DFT results

formula & space group & functional & result \\
\hline
C$_{14}$H$_{15}$IO$_4$S & P$\bar{1}$, triclinic & r2SCAN+rVV10 & abs(C$_Q$) for I 1787 MHz; highest ν$_{NQR}$(I) 536 MHz \\
Zn$_2$NiHf & Cmcm, orthorhombic & r²SCAN & abs(C$_Q$) for Ni 16.3 MHz; highest ν$_{NQR}$(Ni) 9.28 MHz \\
CuBaSi$_4$O$_{10}$ & P4/ncc, tetragonal & r2SCAN+U & abs(C$_Q$) for Cu 42.5 MHz; highest ν$_{NQR}$(Cu) 21.3 MHz; V$_{zz}$(Si) -3.08 ×10²¹ V/m²; asymmetry parameter η of the Si EFG tensor 0.23 \\
Pd2ZrIn & P63/mmc & r²SCAN & abs(C$_Q$) for Zr 29.8 MHz; highest ν$_{NQR}$(Zr) 8.94 MHz; V$_{zz}$(In) 20.4 ×10²¹ V/m²; asymmetry parameter η of the In EFG tensor 0.00; abs(C$_Q$) for In 382 MHz; highest ν$_{NQR}$(In) 63.6 MHz \\
Re$_3$V$_2$Ti & P4/mmm, tetragonal & r²SCAN & abs(C$_Q$) for V 0.535 MHz; highest ν$_{NQR}$(V) 0.115 MHz \\
CoTa$_3$ & Pm$\bar{3}$n, cubic & r²SCAN & abs(C$_Q$) for Co 4.37 MHz; highest ν$_{NQR}$(Co) 0.892 MHz \\
CrBiCaO$_5$ & P2$_1$/c, monoclinic & r2SCAN+U & abs(C$_Q$) for Bi 648 MHz; highest ν$_{NQR}$(Bi) 107 MHz; V$_{zz}$(Cr) 7.33 ×10²¹ V/m²; asymmetry parameter η of the Cr EFG tensor 0.65; abs(C$_Q$) for Cr 26.6 MHz; highest ν$_{NQR}$(Cr) 14.2 MHz \\
Al$_2$Rh$_3$Ti & P4/mmm, tetragonal & r²SCAN & abs(C$_Q$) for Al 1.29 MHz; highest ν$_{NQR}$(Al) 0.387 MHz \\
C11H10Cl2N2O9 & P21212 & r2SCAN+rVV10 & abs(C$_Q$) for Cl 0.671 MHz; highest ν$_{NQR}$(Cl) 0.367 MHz \\
C10H5BrF6O3S & P-1 & r2SCAN+rVV10 & abs(C$_Q$) for Br 555 MHz; highest ν$_{NQR}$(Br) 278 MHz \\
Mn$_4$LaAs$_{12}$ & Im$\bar{3}$, cubic & r²SCAN & abs(C$_Q$) for Mn 8.85 MHz; highest ν$_{NQR}$(Mn) 2.48 MHz; V$_{zz}$(As) -13.9 ×10²¹ V/m²; asymmetry parameter η of the As EFG tensor 0.61; abs(C$_Q$) for As 104 MHz; highest ν$_{NQR}$(As) 55.3 MHz \\
MoNb$_2$O$_6$ & C2/m, monoclinic & r2SCAN+U & abs(C$_Q$) for Mo 2.73 MHz; highest ν$_{NQR}$(Mo) 0.756 MHz \\
VPdS$_2$ & R$\bar{3}$m, rhombohedral & r²SCAN & abs(C$_Q$) for S 2.24 MHz; highest ν$_{NQR}$(S) 1.12 MHz \\
NpInBaO$_6$ & P$\bar{3}$1c, trigonal & r²SCAN & abs(C$_Q$) for O 1.77 MHz; highest ν$_{NQR}$(O) 0.478 MHz \\
GaBaH$_4$I & C2/m, monoclinic & r²SCAN & abs(C$_Q$) for Ga 22.0 MHz; highest ν$_{NQR}$(Ga) 11.5 MHz; V$_{zz}$(I) -8.31 ×10²¹ V/m²; asymmetry parameter η of the I EFG tensor 0.31; abs(C$_Q$) for I 138 MHz; highest ν$_{NQR}$(I) 40.7 MHz \\
Ti$_3$MnLi$_4$S$_8$ & R$\bar{3}$m, rhombohedral & r²SCAN & abs(C$_Q$) for Ti 7.19 MHz; highest ν$_{NQR}$(Ti) 1.51 MHz \\
NiZn$_2$Tl$_3$F$_9$ & P$\bar{3}$m1, trigonal & r2SCAN+U & abs(C$_Q$) for Ni 0.038 MHz; highest ν$_{NQR}$(Ni) 0.019 MHz \\
Ba$_4$Se$_2$IBr & P2/m, monoclinic & r2SCAN+rVV10 & abs(C$_Q$) for Br 4.89 MHz; highest ν$_{NQR}$(Br) 2.48 MHz \\
Cs2Rb2ZnP2 & R-3m & r2SCAN+rVV10 & abs(C$_Q$) for Rb 22.6 MHz; highest ν$_{NQR}$(Rb) 11.3 MHz; V$_{zz}$(Zn) -17.0 ×10²¹ V/m²; asymmetry parameter η of the Zn EFG tensor 0.00; abs(C$_Q$) for Zn 50.2 MHz; highest ν$_{NQR}$(Zn) 15.0 MHz \\
rhombohedral AlTiV$_2$O$_6$ & #146 & r2SCAN+U & abs(C$_Q$) for Ti 1.24 MHz; highest ν$_{NQR}$(Ti) 0.266 MHz \\
Al(OH)$_2$I·2H$_2$O & C2/c, monoclinic & r2SCAN+rVV10 & abs(C$_Q$) for I 89.2 MHz; highest ν$_{NQR}$(I) 25.0 MHz \\
AlPdGd & Pnma, orthorhombic & r²SCAN & abs(C$_Q$) for Pd 230 MHz; highest ν$_{NQR}$(Pd) 68.0 MHz; V$_{zz}$(Al) -1.18 ×10²¹ V/m²; asymmetry parameter η of the Al EFG tensor 0.37; abs(C$_Q$) for Al 4.17 MHz; highest ν$_{NQR}$(Al) 1.22 MHz \\
GdCuSnSe2S & Cmcm & r²SCAN & abs(C$_Q$) for Cu 3.96 MHz; highest ν$_{NQR}$(Cu) 2.02 MHz; V$_{zz}$(Sn) -4.35 ×10²¹ V/m²; asymmetry parameter η of the Sn EFG tensor 0.25; V$_{zz}$(Se) 3.79 ×10²¹ V/m²; asymmetry parameter η of the Se EFG tensor 0.96 \\
C7H15ClN2O & P21 & r2SCAN+rVV10 & abs(C$_Q$) for Cl 4.32 MHz; highest ν$_{NQR}$(Cl) 2.23 MHz \\